Q: What does r2SCAN give for Y3AsO6 (space group Cmc21)?
A: The E_f is -3.19 eV/atom.

Task: estimate the MS-B86bl result for Ca2LaRuO6 (space group P-1) (remark: not the ground state).
Answer: E_f -2.27 eV/atom

Q: What does WC give for MgH2CdO2Cl2 (space group P3m1)?
A: The E_f is -1.65 eV/atom.

Task: estimate the r2SCAN+rVV10 result for Tl2BeGeTe4 (space group I-42m).
Answer: E_f -0.28 eV/atom

Q: What does r2SCAN give for ZnSe2 (space group P-421m)?
A: The E_f is -0.47 eV/atom.

Task: estimate the r2SCAN result for Y2IrPdSi4 (space group Amm2).
Answer: E_f -0.93 eV/atom

Task: estimate the r2SCAN+rVV10 result for Ti3Te2 (space group I4/mmm).
Answer: E_f -0.64 eV/atom

Task: estimate the r2SCAN+rVV10 result for FrSbS2 (space group C2/c).
Answer: E_f -0.83 eV/atom

Q: What does TM give for Cd3Be2Se4Te (space group Imm2)?
A: The E_f is -0.51 eV/atom.

Task: estimate the r2SCAN+SOC result for Mo3Ti3C4N2 (space group P4mm).
Answer: E_f -0.73 eV/atom

Q: What does r2SCAN give for Zr2Ga3 (space group Fdd2)?
A: The E_f is -0.69 eV/atom.

Q: What does r2SCAN give for Hf2GaSbO8 (space group Immm)?
A: The E_f is -2.76 eV/atom.

Q: What does HSE06 give for RhHfGe (space group Pnma)?
A: The E_f is -1.06 eV/atom.

Task: estimate the r2SCAN result for Ca2Rb2Si3O9 (space group Pc).
Answer: E_f -3.00 eV/atom

Q: What does HSE06 give for Hg3STeSe (space group Cc)?
A: The E_f is -0.26 eV/atom.

Q: What does PBEsol give for HfSrF6 (space group Fm-3m)?
A: The E_f is -3.91 eV/atom.

Task: estimate the PET-OMAD-S (machine-learned potential) result for Ga2SbAs (space group Cmmm).
Answer: E_f -0.13 eV/atom

Task: estimate the r2SCAN+rVV10 result for VNiRb2S4 (space group Fddd).
Answer: E_f -1.20 eV/atom

Q: What does HSE06 give for IrSrAs (space group P63/mmc)?
A: The E_f is -0.74 eV/atom.

Q: What does r2SCAN give for Sc4GeTe2S (space group P2/m)?
A: The E_f is -1.46 eV/atom.

Task: estimate the r2SCAN result for GaSi5 (space group P-3m1).
Answer: E_f 0.03 eV/atom

Task: estimate the r2SCAN-L result for Cd2ZnHgTe4 (space group Pmm2) (remark: doubtful: it includes the strain energy of another functional's geometry).
Answer: E_f -0.42 eV/atom

Q: What does r2SCAN give for K3Rb4F8 (space group C2/m)?
A: The E_f is -2.65 eV/atom.

Q: What does r2SCAN+U give for CrP4O11 (space group P21/c)?
A: The E_f is -2.30 eV/atom.

Task: estimate the r2SCAN+rVV10 result for GeSbS (space group C2/m).
Answer: E_f -0.13 eV/atom

Task: estimate the PBEsol result for AgNiTe2 (space group R-3m).
Answer: E_f -0.09 eV/atom

Task: estimate the r2SCAN result for PbNiTh (space group F-43m).
Answer: E_f -0.57 eV/atom

Task: estimate the HSE06 result for Cd3Hg2S4Te (space group Imm2).
Answer: E_f -0.53 eV/atom

Task: estimate the PBEsol result for Zn5Cd3Se4Te4 (space group R3m).
Answer: E_f -0.46 eV/atom

Q: What does r2SCAN+U give for K4CoO4 (space group P42/nmc)?
A: The E_f is -1.43 eV/atom.

Q: What does r2SCAN give for Hg3MgS2Te2 (space group Pm)?
A: The E_f is -0.43 eV/atom.

Q: What does r2SCAN+rVV10 give for Gd2H2IBr3 (space group P3m1)?
A: The E_f is -1.65 eV/atom.